Computed values

r2SCAN meta-GGA gives Tm4Ni13C4 (space group Cmmm) a compression modulus of 178 GPa. PBE0@PBE gives trigonal CdZnS2 (space group P3m1) (+1% biaxial strain parallel to (0001)) a computed lowest direct band-gap energy E_dir of 3.156 eV. r2SCAN meta-GGA predicts that beta-NbPd3 has a compression modulus of 216 GPa. DFT (PBEsol) predicts that a (112)-oriented tetragonal Ta4ZnB surface (space group P4/mcc) has a workfunction of 3.97 eV. r2SCAN meta-GGA gives monoclinic MgPt2Au8 (space group C2/m) an unscreened plasma frequency of 5.85 eV, a square root of the mean-square Fermi velocity of 7.99 ×10⁵ m/s, a bulk resistivity × electron mean free path of 12.2 ×10⁻¹⁶ Ω m², a min. plasma freq. of 5.71 eV, a largest intraband plasma frequency of 5.98 eV and a resistivity–mean free path product along the best axis of 11.9 ×10⁻¹⁶ Ω m². r2SCAN meta-GGA gives orthorhombic MnPd6Zn5 (space group Cmmm) a per-atom electron population of the occupied Mn(3d) states of 5.5, a DOS-weighted average of E − EF over occupied Mn 3d states of -3.36 eV, a per-atom electron population of the occupied Pd(4d) states of 9.5, a DOS-weighted average of E − EF over occupied Pd 4d states of -3.36 eV, a per-atom electron population of the occupied Zn(3d) states of 10 and a DOS-weighted average of E − EF over occupied Zn 3d states of -7.48 eV. r2SCAN meta-GGA predicts that Ca2Au2Al6Si3 (space group I4mm) has a per-atom electron population of the occupied Au(5d) states of 9.5, a DOS-weighted average of E − EF over occupied Au 5d states of -6.35 eV, a per-atom electron population of the occupied Al(3p) states of 2.2, a DOS-weighted average of E − EF over occupied Al 3p states of -4.44 eV, a per-atom electron population of the occupied Si(3p) states of 3.3 and a DOS-weighted average of E − EF over occupied Si 3p states of -4.00 eV. rVV10 gives foordite SnNb2O6 a ΔHf of -2.60 eV atom⁻¹. r2SCAN meta-GGA predicts that hexagonal BaAg6Al4 (space group P-6m2) has an unscreened Drude plasma frequency ħω_p of 5.24 eV, a lowest principal unscreened plasma frequency of 4.73 eV, a lowest volume plasmon energy Ep of 9.82 eV, a plasmonic quality factor −ε1/ε2 at 633 nm of 0.94, a solar absorptance of an opaque sample of 27 % and a T_lum (film thickness 10 nm) of 31 %. r2SCAN+rVV10 predicts that the (100) surface of Cd4TeSe3 (space group P-43m) (ending in half a plane of Cd over TeSe, from the bulk band edges) has a surface electron affinity (EA) of 4.56 eV. HSE06 hybrid DFT predicts that BaNiCuSi (space group P63mc) (remark: doubtful: it includes the strain energy of another functional's geometry) has a ΔHf of -0.34 eV atom⁻¹. HSE06 hybrid DFT gives orthorhombic CuRhSnS4 (space group Imma) a computed min. direct gap of 1.72 eV, a computed energy gap including spin-orbit interaction of 1.69 eV, a crystallographic density Dx of 5.25 g/cm^3 and an energy above the convex hull of competing phases of -79 meV/atom. HSE03+SOC gives a (11-20)-oriented hexagonal TiIrPt surface (space group P63/mmc) (thickness t = 8.7 Å) (remark: doubtful: it includes the strain energy of another functional's geometry) an E_surf of 2.08 J/m2. r2SCAN meta-GGA gives Zr2RuCu (space group P4/mmm) an unscreened plasma frequency of 5.04 eV, a square root of the mean-square Fermi velocity of 4.80 ×10⁵ m/s, a bulk resistivity × electron mean free path of 9.91 ×10⁻¹⁶ Ω m², a min. plasma freq. of 4.82 eV, a largest intraband plasma frequency of 5.45 eV and a resistivity–mean free path product along the best axis of 8.72 ×10⁻¹⁶ Ω m². r2SCAN + SOC predicts that p-type transport in monoclinic C16H14K2N6O5 (space group C2) (remark: The holes are so heavy that they may hop rather than move in bands, which the calculation assumes) has a max. power factor/τ (T = 300 K) of 4.1 ×10¹⁰ W/(m K² s), a max. power factor/τ (T = 600 K) of 4.8 ×10¹⁰ W/(m K² s) and a max. power factor/τ (T = 900 K) of 4.4 ×10¹⁰ W/(m K² s). r2SCAN+rVV10 predicts that monoclinic AuAsTe4 (space group C2/m) has an elastic constant C11 of 95.1 GPa, an elastic constant C12 of 67.7 GPa, an elastic constant C13 of 37.0 GPa and an elastic constant C33 of 144 GPa. RPA@PBEsol gives L12 MnPd3 (space group Pm-3m) (remark: doubtful: it includes the strain energy of another functional's geometry) a ΔHf of -0.32 eV atom⁻¹. r2SCAN meta-GGA gives orthorhombic MgTiN2 (space group Pnma) (T/K = 600) a third-order anharmonic force in classically sampled thermal configurations as a percent of the harmonic force of 19, a 4ph percentage of the scattering rate of heat-carrying modes of 15 and a percentage of κ_lat carried by phonon coherences of 10. PET-OMAD-S (machine-learned potential) gives YPt2Cu (space group I4/mmm) a ΔHf of -0.74 eV atom⁻¹. r2SCAN meta-GGA gives β-NaFeO2-type ZnGeN2 an electron band mass of 0.19 mₑ. r2SCAN+D3(BJ) gives Bi2AsSe2 (space group C2/m) (at 6 GPa) a largest Bi–ligand distance in the first coordination shell of 3.008 Å and a volume strain εV of -11.10 %. r2SCAN+U and HSE06 gives tetragonal TmCrO4 (space group I4122) a peak electromechanical coupling k² of the shear thickness mode of 0.1 %, a largest thin-film piezoelectric coefficient e31,f of 0.14 C/m² and an energy-harvesting figure of merit FOM_max of 0.22 GPa. r2SCAN meta-GGA predicts that tetragonal Mg4ReN5 (space group I4) has a shortest Re–N distance of 1.80 Å and a shortest Mg–N distance of 2.09 Å. r2SCAN meta-GGA predicts that orthorhombic ScPtIn (space group Pnma) has an EFG tensor eigenvalue Vzz for Sc of 1.68 ×10²¹ V/m², an EFG asymmetry (Sc) of 0.26, a Sc NQCC (absolute value) of 8.93 MHz, a max. NQR freq. (Sc) of 1.90 MHz, an EFG tensor eigenvalue Vzz for In of 12.4 ×10²¹ V/m² and an EFG asymmetry (In) of 0.47.